In2NiPd in No. 123 | r²SCAN | cell volume (4 atoms) 65.79 Å³
Rb2NaAu3Bi2 in P21/m | r²SCAN+rVV10 | cell volume 485.9 Å³ | number of formula units Z 2
Ni3PtSi4 in No. 6 | r²SCAN | cell volume 101.8 Å³ | number of formula units Z 1
AsBiGa2 in No. 115 | r²SCAN+D3(BJ) | cell volume (Z = 1) 106.9 Å³ | volume per atom 26.72 Å³
Al8Fe4Hf in No. 139 | r²SCAN | cell volume 363.5 Å³ | number of formula units Z 2
CaCl6Pd in No. 148 | r²SCAN+rVV10 | cell volume (hexagonal axes, 24 atoms) 568.3 Å³ | volume per atom 23.68 Å³
Ni4TlY in No. 216 | r²SCAN | cell volume (24 atoms) 346.6 Å³
LiNi3Al2 in P-3m1 | r²SCAN | cell volume (Z = 1) 68.46 Å³ | volume per atom 11.41 Å³
AuCa in No. 63 | r²SCAN | cell volume (8 atoms) 225.1 Å³ | volume per atom 28.14 Å³
Co5CuAl6 in Cmmm | SevenNet-0 (machine-learned potential) | cell volume (Z = 2) 285.3 Å³
tetragonal iron hemiboride | RPBE | cell volume 111.0 Å³ | number of atoms in the cell 12
LuP2Sc in No. 166 | MACE-MPA-0 (machine-learned potential) | cell volume (hexagonal axes) 237.9 Å³ | number of formula units Z 3
Hg2STe in No. 160 | r²SCAN+rVV10 | cell volume (hexagonal axes, 12 atoms) 360.8 Å³
Co5Fe2Ga8Ru in No. 139 | r²SCAN | cell volume 391.6 Å³ | number of formula units Z 2
TaZr5 in No. 189 | r²SCAN+rVV10 | cell volume 133.5 Å³ | number of atoms in the cell 6 | volume per atom 22.25 Å³
Co2Ge5Ti4 in No. 72 | GGA-PBE | cell volume (Z = 4) 647.7 Å³ | volume per atom 14.72 Å³